First-principles data

formula, space group, method, remark, result
Zr₂TiN, Immm, PET-OMAD-S (machine-learned potential), -, volume of the unit cell (8 atoms) 131.7 Å³
BaPdH₃, Cmcm, DFT (r2SCAN), -, volume of the conventional unit cell (Z = 4) 290.2 Å³
CaZn₂Al₂, I4/mmm, DFT (r2SCAN), -, cell volume V 189.8 Å³; number of formula units Z 2
InAuAs₂, P2/m, DFT (r2SCAN), -, cell volume (Z = 1) 89.66 Å³
Sc₂Al, P6₃/mmc, DFT (r2SCAN), -, unit cell volume 127.8 Å³; number of formula units Z 2; volume per atom 21.30 Å³
CaAgAs, P-6m2, GAM, -, unit cell volume (9 atoms) 217.7 Å³
TiMoN2, P-6m2, DFT-PBE, -, unit cell volume 39.72 Å³; number of formula units Z 1; volume per atom 9.930 Å³
Ir2Co5NiGe4, Fmm2, hybrid DFT (HSE06), doubtful: the cell isn't fully relaxed, conventional cell volume 642.8 Å³; number of atoms in the cell 48; volume per atom 13.39 Å³
NaLi₃Ag₂BiSb, P-4m2, DFT (r2SCAN), -, cell volume V (8 atoms) 158.1 Å³
ordered Sr₀.₅Ca₀.₅SbO₂Cl, Amm2, MACE-MPA-0+D3(BJ) (machine-learned potential), -, unit cell volume 362.4 Å³; number of atoms in the cell 20; volume per atom 18.12 Å³
ordered Zr₀.₂₅Ti₀.₇₅Si, Pmmm, PET-MAD-S 1.6 (machine-learned potential), -, unit-cell volume (8 atoms) 123.3 Å³
Al₃In₂N₅, Immm, DFT (r2SCAN), -, unit cell volume 203.3 Å³; number of formula units Z 2
LiCuGe, P6₃/mmc, DFT (r2SCAN), -, conventional cell volume (Z = 2) 83.34 Å³
Cr₆Al₂O, P-3m1, DFT-PBEsol, -, conventional cell volume 101.7 Å³; number of atoms in the cell 9; volume per atom 11.30 Å³
TiCo₆Ge₆, P6/mmm, DFT-PBEsol, -, unit cell volume (13 atoms) 162.9 Å³; volume per atom 12.53 Å³
Pb₂ZnSe₂Te, Immm, DFT (r2SCAN), -, unit-cell volume 327.4 Å³; number of atoms in the cell 12